{"formula": "Rb5Li6B11O22", "sg": "C2", "xc": "revPBE", "unit-cell volume (Z = 2) [Å³]": 1183}
{"formula": "Mg6Bi3Sb", "sg": "Cm", "xc": "PET-OMAD-S (machine-learned potential)", "cell volume V [Å³]": 541.5, "number of formula units Z": 2}
{"formula": "AlMn", "sg": "Pm-3m", "xc": "MACE-MPA-0 (machine-learned potential)", "remark": "not the ground state", "unit-cell volume [Å³]": 26.20, "number of atoms in the cell": 2}
{"formula": "Ge6S5Se", "sg": "C2/m", "xc": "r2SCAN+SOC", "conventional cell volume [Å³]": 485.0, "number of atoms in the cell": 24}
{"formula": "ordered In0.5Al0.5", "sg": "C2/m", "xc": "HISS+SOC", "remark": "doubtful: it relaxed to a cell whose proportions differ from the given one's by over 8%", "volume of the unit cell (4 atoms) [Å³]": 85.78}
{"formula": "K4CeDy3S8", "sg": "R-3m", "xc": "r2SCAN+rVV10", "unit cell volume (hexagonal axes) [Å³]": 1248, "number of atoms in the cell": 48}
{"formula": "Al4Si2SeS", "sg": "I-4", "xc": "MS-PBEl", "unit cell volume [Å³]": 366.3, "number of formula units Z": 2}
{"formula": "ordered Ta0.5Nb0.5S2", "sg": "P-3m1", "xc": "r2SCAN+rVV10", "unit cell volume [Å³]": 116.8, "number of atoms in the cell": 6}